r2SCAN shifted to the HSE06 gap run on Y2Ag5F12 (No. 12) finished: calculated excess of the optical onset over the energy gap = 0.01 eV, E_onset (direct absorption, α = 10/μm) = 1.97 eV, 589 nm absorption coefficient due to k-conserving transitions = 6.9 per μm, ideal solar cell efficiency η (thickness L = 0.5 μm, direct absorption) = 21.1 %
revPBE0 run on CuSi2P3 (Imm2), -2% biaxial strain in the (100) plane finished: calculated smallest direct gap = 0.866 eV
GGA-PBEsol run on HgGeS (C2/m), on the lattice of HgGeSe finished: calculated smallest direct gap = 0.914 eV
HSE run on WO2 (No. 160) finished: calculated direct gap Eg^dir = 2.32 eV, calculated band gap with SOC = 1.62 eV
r²SCAN run on RaTcO3 (Pm-3m) finished: net magnetization = 0.00 Bohr magnetons per atom
HSE run on ZrPdAuSn (No. 216) finished: mean atomic volume = 18.7 A^3/atom
r2SCAN + spin-orbit coupling run on δ-Mg(BH4)2, p-type carriers finished: maximum power factor per unit relaxation time (PF/τ) at 300 K = 27 ×10¹⁰ W/(m K² s), maximum power factor per unit relaxation time (PF/τ) at 600 K = 32 ×10¹⁰ W/(m K² s), maximum power factor per unit relaxation time (PF/τ) at 900 K = 32 ×10¹⁰ W/(m K² s)
r2SCAN+rVV10 run on C2H5IN6PbS (No. 14) finished: m*e (∥ layers) = 2.5 m₀, electron DOS mass mde = 4.0 m₀, CB effective density of states at 300 K = 2e+20 cm⁻³, E_CB2 − E_CB1 = 0.00 eV, hole effective mass = 3.5 m₀, hole effective mass parallel to the layers = 2.7 m₀
r²SCAN run on Ta2V3B2 (C2/m) finished: per-atom electron population of the occupied Ta(5d) states = 3.9, Ta 5d-band center vs. EF (occupied states) = -2.46 eV, per-atom electron population of the occupied V(3d) states = 3.9, V 3d-band center vs. EF (occupied states) = -1.55 eV, per-atom electron population of the occupied B(2p) states = 2.7, B 2p-band center vs. EF (occupied states) = -3.58 eV
HSE run on RbLiLa2Se4 (Cmcm) finished: calculated direct gap Eg^dir = 2.46 eV, calculated band gap with SOC = 2.38 eV
r²SCAN run on orthorhombic MgSiN2 finished: dimensionless Fröhlich hole–LO-phonon coupling strength = 1.9, electron Fröhlich coupling constant = 0.87
r²SCAN run on Sr2Rh2Zn15 (No. 166) finished: σ_abs/V for a small spherical nanoparticle in water at λ = 400–700 nm = 16 μm²/μm³, σ_abs/V for a small spherical nanoparticle in water at λ = 700–1350 nm = 3.3 μm²/μm³
r²SCAN run on YMnGe2 (Cmmm) finished: mean atomic volume = 19.1 A^3/atom
r2SCAN+U+rVV10 run on Tl3Fe2Br8 (No. 1) finished: maximum spin moment within an atomic sphere = 3.87 Bohr magnetons
r²SCAN run on Ca2Pd4GeSb3 (No. 115) finished: width of the hyperbolic region = 0.00 eV, average imaginary part of the interband relative permittivity (800–2500 nm) = 31
r2SCAN+rVV10 run on CaNdTe2 (No. 129) finished: calculated density = 5.77 g cm⁻³, energy above the convex hull of competing phases = -2 meV/atom, electronic DOS g(EF) = 0.21 per eV per atom
r²SCAN run on (001)-oriented CuMgZnF6 surface (No. 102), ZnF2 termination above MgF2, from the bulk band edges finished: surface IP = 6.23 eV
PBEsol+DMFT run on FeAl5 (No. 189) finished: largest long-lived d-shell local moment in the paramagnetic state = 0.302 Bohr magnetons, instantaneous d-shell moment (maximum over sites) = 1.746 Bohr magnetons, mass enhancement factor = 1.237
r2SCAN+U run on YbCoO3 (Pnma) finished: convex hull distance ΔE_hull = 26 meV/atom, calculated density = 9.21 g cm⁻³, formation energy with SOC = -2.391 eV/atom
HSE run on HfZrTi2S8, ultrathin sheet finished: calculated largest energy gap near the Fermi level = 1.318 eV, calculated highest occupied to lowest unoccupied eigenvalue gap = 1.318 eV
HSEsol run on Zn2Ga3AlO8 (No. 166) finished: calculated band gap Eg = 4.60 eV
GGA-PBEsol run on SrMg4In8 (No. 12), neutral In on the Mg site, 26 atoms per supercell, pure elements as reference finished: defect formation energy = 0.38 eV
r²SCAN run on Ni6AlSb (No. 123) finished: Vzz at the Al nucleus = -0.15 ×10²¹ V/m², η of the EFG at Al = 0.00, unsigned quadrupole coupling constant (QCC) of Al = 0.548 MHz, max. NQR freq. (Al) = 0.164 MHz, Vzz at the Sb nucleus = 4.34 ×10²¹ V/m², η of the EFG at Sb = 0.00
r2SCAN+rVV10 run on Rb2MoSe4 (Pnma) finished: Vzz at the Mo nucleus = 1.42 ×10²¹ V/m², η of the EFG at Mo = 0.48, unsigned quadrupole coupling constant (QCC) of Mo = 0.756 MHz, max. NQR freq. (Mo) = 0.218 MHz